DFT results

copper niobate in P1̄, triclinic
functional: r2SCAN+U
magnetic transition temperature from mean-field theory (MFT): 21 K
ΘCW: -29 K
energy width of the spin-wave spectrum: 13 meV
spin-wave velocity vsw (maximum): 12 km s⁻¹
minimum spin-wave velocity: 0.92 km s⁻¹

Ag₂CdZn₃Ga₂S₈ in P1, triclinic, silver monovacancy, lattice site 1a (0 0 0), growth environment most favourable for its incorporation
functional: r2SCAN with HSE06 band edges
remark: further charges may be stable
formation energy for EF in the middle of the band gap: 0.25 eV

AgV₃O₈ in P2₁/m, monoclinic
functional: DFT-r2SCAN
remark: has imaginary modes; without LO-TO splitting
highest Γ-point phonon frequency: 1012 cm^-1

pyrargyrite Ag3SbS3 in R3c
functional: r2SCAN+rVV10 shifted to the HSE06 gap
theoretical absorption onset relative to the band gap: 0.94 eV
absorption threshold for vertical transitions at α = 10 μm⁻¹: 2.66 eV
coefficient of direct absorption for 589 nm light: 0.00 per μm
theoretical maximum power conversion efficiency of a 0.5 μm thick solar cell from direct absorption: 9.2 %

Ba(NO₃)Cl in Pnma, orthorhombic, oxygen monovacancy, crystallographic site 8d, x/a = 0.07, y/b = 0.55, z/c = 0.35
functional: r2SCAN with HSE06 band edges
remark: further charges may be stable
no. of unpaired e⁻ (charge +2): 0.00
no. of unpaired e⁻ (charge +1): 1
no. of unpaired e⁻ (charge 0): 0.00

Hg₂BrF₃ in C2/m, monoclinic
functional: r2SCAN+rVV10
mh* (DOS): 8.3 m_e
effective density of states in the valence band at 300 K: 6e+20 cm^-3
E(VB) − E(VB−1): 0.01 eV

Y3ScO6 in R-3
functional: AMSET without the carriers' screening of phonons (r2SCAN's bands fitted to HSE06's, with spin-orbit coupling)
thermoelectric power from AMSET for 10¹⁹ holes/cm³ at 600 K: 610 uV/K
Fröhlich scattering rate for holes in the pristine material at 600 K: 256.7 per ps
relative contribution of polar optical phonons to hole scattering in the pure crystal at 600 K: 78 %
electrical conductivity σ computed with AMSET for 10¹⁹ cm⁻³ hole doping at 600 K: 1 S/cm

BaPtGa₃ in I4mm, tetragonal
functional: DFT-r2SCAN
first-neighbor distance r(Pt–Ga): 2.57 angstrom
first-neighbor distance r(Ba–Ga): 3.39 angstrom